DFT-r2SCAN gives ordered Rb1.5K0.5AuH3 (#164) a theoretical least direct gap with spin-orbit coupling of 2.14 eV.

r2SCAN+rVV10 gives Tl2SiTe3 (P-1) a theoretical least direct gap with spin-orbit coupling of 1.02 eV.

DFT-r2SCAN gives Sr4Al6O12Te (I-43m) a theoretical least direct gap with spin-orbit coupling of 3.10 eV.

r2SCAN+rVV10 predicts that As2 K3 Tl1 (#72) has a theoretical least direct gap with spin-orbit coupling of 0.64 eV.

In experiments on Cd1 Te1 (zincblende, F-43m), the band gap is 1.43 eV (298 K). r2SCAN+rVV10 gives Cd1 Te1 (#181) a theoretical least direct gap with spin-orbit coupling of 0.63 eV.

r2SCAN+rVV10 gives Pa1 S4 Y1 (#12) a theoretical least direct gap with spin-orbit coupling of 1.49 eV.

DFT-r2SCAN gives Hf1 Na2 S1 Se2 (#12) a theoretical least direct gap with spin-orbit coupling of 1.98 eV.